Simulation summary

DFT-HSE06 predicts that Cu₂In₂Te₃S (space group C2) has a calculated VBM–CBM gap of 1.0 eV.

r²SCAN with HSE06 band edges gives N_Ge in 4H-germanium (space group P6₃/mmc) (4f position, fractional coordinates 1/3, 2/3, 0.16) a transition level ε(−/+) measured from the VBM of 0.14 eV and a transition level ε(−/+) measured down from the CBM of 0.43 eV.

DFT-HSE06 gives Pt₉AuSn₂ (space group P4/mmm) ((001) plane strained biaxially by +3%) (remark: doubtful) a strain energy per atom of 10.72 meV/atom.

DFT-r2SCAN predicts that MnRh₂Ir (space group P4/mmm) (remark: metallic, and in good metals electrons carry most of the heat) has a Pugh ratio (K/G) of 1.89, a longitudinal sound velocity of 5.53 km s⁻¹, a transverse speed of sound of 3.08 km s⁻¹, an average elastic wave velocity vm of 3.43 km s⁻¹, a characteristic Debye temperature Θ of 427 K and a κph,min of 1.1 W/(m·K).

DFT-r2SCAN gives the (010) surface plane of orthorhombic Ruddlesden–Popper La-4310 (space group Cmce) (terminated by O over La) a specific surface energy of 1.0 J/m².

DFT-HSE06 gives monoclinic tungstic oxide (space group P2₁/c) (temperature: 300) a phonon thermal conductivity along c at 300 K from Boltzmann transport calculations with the HSE06 hybrid functional of 7.68 W/(m·K).

r²SCAN+rVV10 predicts that CsCoAmSe₃ (space group Cmcm) has a g(EF) of 0.41 per eV per atom.

DFT-r2SCAN predicts that InAlN2 (space group R3m) (-0.8% biaxial strain in the (10-10) plane) has a lowest ω_opt(Γ) (< 0 if imaginary) of 144.1 cm^-1, a lattice thermal conductivity (κxx + κyy + κzz)/3 at 300 K of 86.17 W/(m·K), a phonon thermal conductivity κph in the plane normal to c at 300 K of 94.76 W/(m·K), a c-axis lattice thermal conductivity at 300 K of 68.99 W/(m·K) and a mean phonon thermal conductivity κph at 300 K, excluding phonon-isotope scattering of 87.21 W/(m·K).